Calculated properties

tetragonal In₅P₄Sb (I4̄, no. 82) by r2SCAN meta-GGA => cell volume 548.1 Å³, number of formula units Z 2
KBaSb (P63/mmc) by PET-OMAD-S (machine-learned potential) => cell volume (Z = 2) 224.9 Å³
tetragonal ZnCdSe₂ (P4̄m2, no. 115) by optB88-vdW => cell volume 107.7 Å³, number of formula units Z 1
cubic Mg₃As₂ (trimagnesium diarsenide) (Pn3̄m, no. 224) by GGA-PBE => cell volume 240.7 Å³, number of atoms in the cell 10, volume per atom 24.07 Å³
K3NaCr2O8 (P-3m1) by PBE+U => cell volume 234.1 Å³, number of formula units Z 1
tetragonal ZrCu₄S₄ (I4̄2m, no. 121) by SCAN+rVV10 => cell volume 324.5 Å³, number of formula units Z 2, volume per atom 18.03 Å³
monoclinic NbTaHf₄C₆ (C2/m, no. 12) by SOGGA11 => cell volume 293.6 Å³, number of formula units Z 2
hexagonal IrRuDyBa₃O₉ (P6₃mc, no. 186) by r2SCAN meta-GGA => cell volume 435.9 Å³, number of atoms in the cell 30, volume per atom 14.53 Å³
tetragonal AgSrSCl (P4/nmm, no. 129) by r²SCAN+D3(BJ)-ATM => cell volume 181.2 Å³, number of formula units Z 2
rhombohedral HgMgS₂ (R3m, no. 160) by r2SCAN meta-GGA => cell volume (hexagonal axes) 291.6 Å³, number of atoms in the cell 12
cubic SnTiCaBaO₆ (F4̄3m, no. 216) by mBEEF => cell volume (40 atoms) 516.4 Å³
monoclinic C₆H₃Br₃ (C2/c, no. 15) by HSE06+D3 => cell volume (Z = 4) 818.0 Å³
rhombohedral InNa₂KCl₆ (R3̄, no. 148) by PET-OMAD-S+D3(BJ) (machine-learned potential) => cell volume (hexagonal axes, 30 atoms) 793.5 Å³
orthorhombic Sn₃GeTe₄ (Pmmm, no. 47) by PET-OMat-S (machine-learned potential) => cell volume 251.4 Å³, number of formula units Z 1
monoclinic SnIrAs (P2₁/c, no. 14) by r2SCAN meta-GGA => cell volume (12 atoms) 243.5 Å³
RbHgBiBr6 (P312) by MS-PBEl => cell volume (Z = 1) 381.9 Å³